Task: estimate the GGA-PBEsol result for a (10-10)-oriented slab of CaLa2Te3 (approx. thickness: 12 Å, orientation: {211} (parent cubic basis), substitution: Y for outermost La).
Answer: WF 3.6 eV

Q: What does r2SCAN meta-GGA give for La4Cu3Zn (Pmm2)?
A: The interband part of Im ε(ω) at a photon energy of 3 eV is 9.1 and the interband part of Im ε(ω) at a photon energy of 5 eV is 5.1.

Q: What does r2SCAN+U give for monoclinic InMoO4 (P21/c)?
A: The In phonon band center is 166 1/cm, the Mo phonon band center is 255 1/cm and the O phonon band center is 439 1/cm.

Q: What does GFN1-xTB (tight binding) give for trigonal W3MoS2Se6 (P3m1) (remark: doubtful: it relaxed to a cell whose proportions differ from the given one's by over 8%; without LO-TO splitting)?
A: The highest Γ-point phonon frequency is 436 1/cm.

Q: What does ensemble Monte Carlo (on r2SCAN's valleys corrected by HSE06) give for tetragonal KAlTe2 (I4/mcm)?
A: The percentage fall in electron velocity from its maximum on doubling the field is 22 %, the peak electron drift velocity is 0.97 10⁷ cm/s, the field E at which electron v_d reaches 90% of v_max is 62 kV/cm, the electron drift mobility in the field direction from Monte Carlo simulation is 180 cm2/V·s, the field E_peak of maximum electron drift velocity is 86 kV/cm and the mean electron energy ⟨E⟩ (F = 100 kV/cm) is 0.238 eV.

Q: What does r2SCAN meta-GGA give for monoclinic Cu2GaAlSe2S2 (C2)?
A: The highest longitudinal-optic (LO) polar mode frequency is 441 1/cm.

Q: What does r2SCAN+rVV10 give for Mo0.75W0.25S2 on WTeS?
A: The E_bind is 17.91 meV/Å^2, the interlayer distance d is 3.392 angstrom and the interface dipole Δ is -0.021 eV.

Task: estimate the r2SCAN+rVV10 result for zinc-blende AlSb(111)B/rhombohedral Ga2O3(0001).
Answer: interface separation energy 1.94 J/m2, shortest film–substrate distance 1.76 angstrom and interface dipole Δ 0.65 eV

Task: estimate the r2SCAN+rVV10 result for tetragonal Y2Sb (P4/nmm).
Answer: net spin magnetisation including spin-orbit coupling 0.32 μB per formula unit

Task: estimate the r2SCAN meta-GGA result for orthorhombic Ca2Co3Rh2B4 (Fmmm).
Answer: maximum ρλ over the transport axes 24.6 ×10⁻¹⁶ Ω m²

Q: What does r2SCAN+U give for monoclinic Y3Fe4CmO12 (Pm)?
A: The size of the spin moment per iron atom with spin-orbit interaction included is 3.93 Bohr magnetons, the abs(m_s) on Cm (SOC) is 6.17 Bohr magnetons and the net spin magnetisation including spin-orbit coupling is 6.83 μB per formula unit.

Task: estimate the r2SCAN meta-GGA result for rhombohedral Zn2Ga3Al6 (R-3m).
Answer: volume-normalised absorption cross-section of a small spherical particle in water over 400–700 nm 2.5 μm²/μm³ and volume-normalised absorption cross-section of a small spherical particle in water over 700–1350 nm 0.69 μm²/μm³

Task: estimate the PET-OMat-S (machine-learned potential) result for tetragonal YInGa2N4 (I-4) (biaxially strained by -1.2% in the (001) plane).
Answer: cell volume per atom 14 A^3/atom

Task: estimate the r2SCAN meta-GGA result for HfMnAs2 (P-3m1).
Answer: shortest Mn–As distance 2.63 angstrom and shortest Hf–As distance 2.68 angstrom

Task: estimate the r2SCAN meta-GGA result for tetragonal MgZrN2 (I41/amd).
Answer: one-dimensional r.m.s. amplitude of vibration of magnesium atoms at 298 K 0.075 angstrom, one-dimensional r.m.s. amplitude of vibration of zirconium atoms at 298 K 0.058 angstrom and one-dimensional r.m.s. amplitude of vibration of nitrogen atoms at 298 K 0.063 angstrom

Task: estimate the r2SCAN+rVV10 result for tetragonal Rb2TcI4Br2 (I4/mmm).
Answer: average Bader volume of Rb 29.6 Å^3, average Bader volume of Tc 15.1 Å^3, average Bader volume of I 45.8 Å^3 and average Bader volume of Br 37.2 Å^3

Q: What does r2SCAN meta-GGA give for hexagonal HfIrSn (P-62m)?
A: The total magnetic moment per atom is 0.0 Bohr magnetons per atom.

Task: estimate the r2SCAN meta-GGA result for Ba2PtIrN2 (Pmmm).
Answer: occupation n_5p per Ba atom 5.9, barycentre of the filled part of the Ba 5p band referenced to the Fermi energy -13.24 eV, occupation n_5d per Pt atom 8.5, barycentre of the filled part of the Pt 5d band referenced to the Fermi energy -3.63 eV, occupation n_5d per Ir atom 7.7 and barycentre of the filled part of the Ir 5d band referenced to the Fermi energy -2.48 eV

Q: What does HSE06 hybrid DFT give for triclinic C16H18CdN12O2S2 (P-1)?
A: The calculated band-gap energy is 4.0 eV.

Q: What does r2SCAN+rVV10 give for SnO2-Ga2O3-SiO2 glass (22.9 mol% SiO2 and 14.3 mol% Ga2O3, balance SnO2) (remark: a learned potential made the glass)?
A: The ρ is 5.50 g/cm³.

Q: What does r2SCAN meta-GGA give for Cu2Ga2TeS3 (C2) (at 300 K)?
A: The 100 × F_cubic/F_harmonic at classical thermal displacements is 21, the percent 4-phonon contribution to τ⁻¹ of heat-carrying phonons is 12 and the percentage of κ_lat carried by phonon coherences is 1.

Task: estimate the r2SCAN+rVV10 result for cubic K2Pt(110)/cubic InP(110).
Answer: interface separation energy 1.09 J/m2, shortest film–substrate distance 2.30 angstrom and interface dipole Δ -2.46 eV

Q: What does r2SCAN-L give for the (001) facet of monoclinic Y3Au2Ge4 (C2/m) (16.0 Å slab)?
A: The WF is 4.1 eV.

Q: What does r2SCAN+rVV10 give for LaCuSe2 (P2/m) (at 300 K)?
A: The intragrain lattice thermal conductivity along a for a grain size of 100 nm is 0.99 W m⁻¹ K⁻¹, the lattice thermal conductivity κ_L of an individual 100 nm crystallite along the b axis is 1.7 W m⁻¹ K⁻¹ and the κ_L along c in a single 100 nm grain is 1.3 W m⁻¹ K⁻¹.

Task: estimate the r2SCAN meta-GGA result for rhombohedral CaMg2TeO6 (R3).
Answer: specific heat at constant volume at 298 K 0.590 J g⁻¹ K⁻¹

Q: What does r2SCAN+rVV10 give for trigonal Ga2NpF6 (P-3m1)?
A: The energy offset ΔE to the next same-spin valence band is 0.07 eV.

Q: What does r2SCAN meta-GGA give for trigonal Nb2C (diniobium carbide) (P-3m1)?
A: The Drude plasma frequency in the a direction is 3.0 eV and the ħω_p,c is 3.3 eV.

Task: estimate the r2SCAN+U result for monoclinic RbGdFeO3 (P21/m).
Answer: occupation n_4p per Rb atom 6.0, band center ε_4p − E_VBM of occupied Rb states -11.40 eV, occupation n_5d per Gd atom 1.3, band center ε_5d − E_VBM of occupied Gd states -3.78 eV, occupation n_4f per Gd atom 7.1 and band center ε_4f − E_VBM of occupied Gd states -3.71 eV

Q: What does r2SCAN+rVV10 give for triclinic C34H28O2 (P-1)?
A: The shortest C–H distance is 1.08 angstrom, the shortest C–O distance is 1.22 angstrom and the NN C–C separation is 1.38 angstrom.

Task: estimate the r2SCAN+rVV10 result for Sr3Mg2Bi4 (C2/m).
Answer: calculated band gap with SOC 0.00 eV

Q: What does r2SCAN meta-GGA give for monoclinic Y4N2Te2Se (C2/m)?
A: The Fröhlich coupling constant α for electrons is 1.68, the electron polaron binding energy is 45 meV, the effective mass of the electron polaron is 0.77 m₀, the hole Fröhlich parameter α_h is 1.38, the polaronic binding energy of a hole is 37 meV and the polaronic hole mass is 0.48 m₀.

Task: estimate the r2SCAN with HSE06 band edges result for La_{Ba} in orthorhombic BaSbO2Cl (Cmcm) (remark: further charges may be stable).
Answer: unpaired electron number in the q = +1 state 0.00 and unpaired electron number in the q = 0 state 1